When Ga on Te's site in chalcopyrite CuGaTe2 in I-42d is calculated with r2SCAN+rVV10 with HSE06 band edges, the (−/2−) double acceptor level above the valence band is 1.20 eV and the (−/2−) double acceptor level below the conduction band is 0.20 eV.
We ran HSE06 on a complex of antisite C on the Si sublattice and an O substitutional on C in 3C-carborundum and found that its (2+/+) double donor level above the valence band is 1.31 eV and its (2+/+) double donor level below the conduction band is 0.91 eV.
We ran DD-RSH-CAM on a Mg substitutional on Al in orthorhombic Ga3Al2P3S3 in Pmm2, orthorhombic (remark: further charges may be stable) and found that its (0/−) acceptor level above the valence band is 0.87 eV and its (0/−) acceptor level below the conduction band is 2.09 eV.
When O vacancy in Bi3NbO7 in P-1 (site 2i at 0.28 0.04 0.43) is calculated with HSE06 (remark: further charges may be stable; By its imaginary polar vibration the perfect crystal would distort at 0 K, and these numbers are for the undistorted form), the (2+/0) transition level above the valence band is 2.74 eV and the (2+/0) transition level below the conduction band is 0.77 eV.
We ran DD-RSH-CAM on a H interstitial defect in orthorhombic BaGa4O7 in Pmn2_1, orthorhombic and found that its (+/−) transition level above the valence band is 5.69 eV and its (+/−) transition level below the conduction band is 0.80 eV.
When a Cl substitutional on O in alpha-trilithium borate (atomic position 4e: 0.14, 0.17, 0.72) is calculated with r2SCAN with HSE06 band edges, the (+/−) transition level above the valence band is 4.73 eV and the (+/−) transition level below the conduction band is 2.54 eV.
When a vacant S site in tetragonal BaPt2S3 in P4_12_12, tetragonal (site 8b, x/a = 0.17, y/b = 0.26, z/c = 0.75) is calculated with DD-RSH-CAM (remark: further charges may be stable), the (+/0) donor level above the valence band is 0.70 eV and the (+/0) donor level below the conduction band is 1.79 eV.
When Li on Be's site in BeGeAs2 in I-42d is calculated with r2SCAN with HSE06 band edges, the (0/−) acceptor level above the valence band is 0.04 eV and the (0/−) acceptor level below the conduction band is 1.26 eV.
When antisite S on the Hg sublattice in tetragonal HgBeS2 in I-42d, tetragonal is calculated with HSE06, the (+/0) donor level above the valence band is 0.51 eV, the (+/0) donor level below the conduction band is 1.98 eV, the (0/−) acceptor level above the valence band is 1.83 eV, the (0/−) acceptor level below the conduction band is 0.66 eV, the (−/2−) double acceptor level above the valence band is 1.97 eV and the (−/2−) double acceptor level below the conduction band is 0.52 eV.
When a Zr substitutional on Er in orthorhombic Er2HfS5 in Pnma, orthorhombic is calculated with HSE06 (remark: further charges may be stable; 4f levels left out), the (+/0) donor level above the valence band is 1.64 eV and the (+/0) donor level below the conduction band is 0.44 eV.
When a H interstitial defect in monoclinic Ga4SnS7 in Pc, monoclinic is calculated with r2SCAN with HSE06 band edges, the (+/−) transition level above the valence band is 1.99 eV and the (+/−) transition level below the conduction band is 1.26 eV.
When a Sr substitutional on Na in cubic Na2PtH6 in Fm-3m, cubic is calculated with r2SCAN with HSE06 band edges, the (+/0) donor level above the valence band is 4.47 eV and the (+/0) donor level below the conduction band is 0.13 eV.